Simulation summary

At the r2SCAN with HSE06 band edges level, a missing Mg atom (v_Mg) in hexagonal lithium magnesium osmium hydride (LiMg₄Os₂H₁₃) (space group #194) (Wyckoff 4e, x = 0, y = 0, z = 0.15) (remark: further charges may be stable) shows a zero-phonon line for electron capture in charge state +2 of 2.73 eV, a d_FC (electron capture, initial charge state +2) of 1.70 eV, a mean phonon energy of the q → q − 1 electron-capture transition with q = +2 of 65 meV, a classical nonradiative multiphonon (NMP) barrier for electron capture in charge state +2 of 0.16 eV, a photoluminescence peak energy for radiative recombination of a conduction-band electron with the defect in charge state +2 of 1.03 eV and an emission bandwidth at 300 K for electron capture by a center of charge +2 of 0.85 eV.
According to r2SCAN+rVV10 with HSE06 band edges, interstitial H in 3R-MoS2 (space group R3m) has an E_ZPL (hole capture, initial charge 0) of 0.94 eV and a relaxation energy for hole capture in charge state 0 of 0.55 eV.